DFT results

At the PBEsol+U level, TaFePbSrO₆ (space group F4̄3m, No. 216) (remark: not the ground state) shows a magnetic moment of 4.97 μB per formula unit.
At the HSE06 level, AlInO₃ (space group P6₃/mmc, No. 194) shows a magnetic moment of 0.00 μB per formula unit.
At the HSE06 level, In₂FeMn (space group Fm3̄m, No. 225) (remark: another spin order may be lower) shows a magnetic moment of 7.02 μB per formula unit.
According to r2SCAN, AlYB₄ (space group Cmmm, No. 65) has a magnetic moment of 0.00 μB per formula unit.
At the HSE12s level, HfGd₃O (space group P4̄m2, No. 115) shows a magnetic moment of 0.00 μB per formula unit.
According to r2SCAN, double perovskite CrCa₂SbO₆ has a magnetic moment of 3.0 μB per formula unit.
According to TASK, FeK₂Se₂ (space group Ibam, No. 72) (remark: other calculations of this phase find no net moment) has a magnetic moment of 4.0 μB per formula unit.
According to r²SCAN+rVV10, In4Te3 (space group Pnnm) has a magnetic moment of 0.00 μB per formula unit.
At the r²SCAN+rVV10 level, Zn(OCN)2 (space group P-3m1) shows a magnetic moment of 0.00 μB per formula unit.
According to r2SCAN, ScNiAl5Si (space group R3m) has a magnetic moment of 0.00 μB per formula unit.
At the r2SCAN level, Cu₄ScAs₂ (space group P4₂/mnm, No. 136) shows a magnetic moment of 0.00 μB per formula unit.
According to r2SCAN, Al₃ScN₄ (space group Pm3̄m, No. 221) has a magnetic moment of 0.00 μB per formula unit.
According to LDA, Mn₂Pd (space group P3̄m1, No. 164) (remark: not the ground state) has a magnetic moment of 7.14 μB per formula unit.
At the r2SCAN level, Cr₂SrTl₂O₈ (space group R3̄m, No. 166) shows a magnetic moment of 0.00 μB per formula unit.
According to rev-vdW-DF2, Sr₂Te₅Cl₂ (space group P4̄m2, No. 115) has a magnetic moment of 0.00 μB per formula unit.
According to r2SCAN, Al₁₀Zn₇Mg₄ (space group P3̄, No. 147) has a magnetic moment of 0.00 μB per formula unit.
According to r²SCAN+rVV10, HgIn2Te4 (space group P-42c) has a magnetic moment of 0.00 μB per formula unit.
According to r²SCAN+rVV10, SnCdP₂ (space group R3m, No. 160) has a magnetic moment of 0.00 μB per formula unit.
According to HSE06, AgGa(SO4)2 (space group C2/m) has a magnetic moment of 0.00 μB per formula unit.
According to r2SCAN, W₂MnMgO₈ (space group C2/m, No. 12) (remark: another spin order may be lower) has a magnetic moment of 4.99 μB per formula unit.
According to r²SCANh, cubic CdO2 (space group Pa-3) has a magnetic moment of 0.00 μB per formula unit.
At the PBE+U level, V₂InScO₈ (space group P3̄m1, No. 164) shows a magnetic moment of 0.00 μB per formula unit.
According to vdW-DF-cx, Rh₂Cr (space group C2/m, No. 12) has a magnetic moment of 0.00 μB per formula unit.
According to r2SCAN, TaNbWVO8 (space group Pm) (remark: another spin order may be lower) has a magnetic moment of 2.75 μB per formula unit.
At the PBEsol level, WCo3CuAl3 (space group P4mm) (remark: another spin order may be lower) shows a magnetic moment of 3.15 μB per formula unit.
At the r2SCAN level, Sn₄BiCa₁₂NaTe₁₈ (space group P4/mmm, No. 123) shows a magnetic moment of 0.00 μB per formula unit.
At the SCAN level, V2IrNi2Si4 (space group P3m1) (remark: another spin order may be lower) shows a magnetic moment of 1.76 μB per formula unit.
At the r2SCAN level, Cu₄Si (space group I4/m, No. 87) shows a magnetic moment of 0.00 μB per formula unit.
According to LDA, AlNi₅Fe (space group P4/mmm, No. 123) (remark: not the ground state) has a magnetic moment of 0.00 μB per formula unit.
According to PBEsol, GaMn₃N (space group Pm3̄m, No. 221) has a magnetic moment of 2.87 μB per formula unit.
At the r2SCAN level, TaTiO₄ (space group P2₁/c, No. 14) (remark: other calculations of this phase find no net moment) shows a magnetic moment of 0.99 μB per formula unit.
At the r2SCAN level, CuGdO₃ (space group R3̄c, No. 167) shows a magnetic moment of 0.00 μB per formula unit.